Computed values

Compound  Space group  Method  Remark  Result
CsSnBrCl2  P4/mmm  r2SCAN+rVV10  -  volume of the unit cell (Z = 1) 176.1 Å³; volume per atom 35.22 Å³
niobium nitride  #109  MACE-MPA-0+D3(BJ) (machine-learned potential)  -  conventional cell volume (8 atoms) 86.30 Å³
rock-salt ZnO  Fm-3m  DFT-PBE  -  unit-cell volume 81.13 Å³; number of formula units Z 4; volume per atom 10.14 Å³
NiCo₂Ru₃  #164  DFT-PBE  -  cell volume V (Z = 1) 74.93 Å³
MnCa₄O₅  #10  r2SCAN+U  -  unit cell volume (20 atoms) 265.2 Å³; volume per atom 13.26 Å³
WO2  P21/c  DFT-PBEsol  -  unit cell volume (Z = 4) 119.1 Å³; volume per atom 9.922 Å³
Heusler Co2FeGe  Fm-3m  MACE-MPA-0 (machine-learned potential)  -  cell volume 188.5 Å³; number of formula units Z 4
CsTaTeO6  Imma  hybrid DFT (HSE06)  -  cell volume V (Z = 4) 547.9 Å³
PtWS₂Te₂  #8  DFT-PBEsol  -  cell volume V (Z = 4) 514.3 Å³
GaAl2BN4  Pm  SevenNet-0 (machine-learned potential)  -  volume of the conventional unit cell (8 atoms) 77.01 Å³
Y₁₂Si₅S₂₈  #143  DFT (r2SCAN)  -  conventional cell volume (Z = 1) 952.2 Å³; volume per atom 21.16 Å³
BiBa₂Sb₂  #71  r2SCAN+rVV10  -  cell volume 365.7 Å³; number of formula units Z 2
ordered Ga₀.₅Al₀.₅P₀.₇₅As₀.₂₅  #6  PET-OMAD-S (machine-learned potential)  -  unit cell volume 167.1 Å³; number of atoms in the cell 8
VTaTi₂Ge₂  #71  MACE-MPA-0 (machine-learned potential)  -  volume of the unit cell (12 atoms) 192.8 Å³; volume per atom 16.07 Å³
ZrSnPb₂O₆  #225  MACE-MPA-0 (machine-learned potential)  -  unit cell volume 576.9 Å³; number of formula units Z 4
HfRh₂Sr₄O₉  #150  DFT (r2SCAN)  -  conventional cell volume 662.4 Å³; number of atoms in the cell 48
ordered CuGaSe₁.₇₅Te₀.₂₅  #156  rev-vdW-DF2  -  volume of the unit cell (16 atoms) 369.3 Å³
ScPb2TaO6  P4/mmm  DFT (r2SCAN)  -  volume of the conventional unit cell 134.9 Å³; number of atoms in the cell 10; volume per atom 13.49 Å³
Rh4Ni  I4/m  SG4  -  volume of the conventional unit cell 129.4 Å³; number of atoms in the cell 10
InNbHf  #107  DFT-PBEsol  -  cell volume (Z = 2) 119.5 Å³
Cs₅P₅Se₁₂  #81  DFT (r2SCAN)  -  volume of the conventional unit cell (Z = 2) 1533 Å³
Ti2Mo2CN3  Imm2  DFT-PBE  -  unit cell volume 162.5 Å³; number of formula units Z 2; volume per atom 10.15 Å³
IrCuK₂H₆  #164  DFT (LDA)  -  conventional cell volume (10 atoms) 128.5 Å³; volume per atom 12.85 Å³
BSCl  #150  optB86b-vdW  -  unit cell volume 722.8 Å³; number of formula units Z 14
Pt₃Rh₆Mo₂Cr  #12  SevenNet-0 (machine-learned potential)  -  volume of the conventional unit cell (Z = 2) 351.2 Å³
SrBa₄Br₁₀  #87  r2SCAN+rVV10  -  unit-cell volume 1099 Å³; number of formula units Z 2
GaBa₂Se₄  #14  DFT (LDA)  -  unit cell volume (56 atoms) 1599 Å³
ordered Cd₀.₅Hg₀.₅Se₀.₂₅S₀.₅Te₀.₂₅  #6  DFT-PBEsol  -  conventional cell volume (8 atoms) 224.3 Å³
AlCoTi  #194  DFT (r2SCAN)  -  volume of the unit cell 161.4 Å³; number of formula units Z 4
delta-titanium nitride  -  DFT-PBEsol  -  unit cell volume (Z = 4) 74.32 Å³
FeTiB₂  #38  SevenNet-l3i5 (machine-learned potential)  -  unit cell volume 73.77 Å³; number of formula units Z 2
Cu₂InNi  #119  vdW-DF  doubtful: it relaxed to a cell whose proportions differ from the given one's by over 8%  volume of the conventional unit cell 119.3 Å³; number of atoms in the cell 8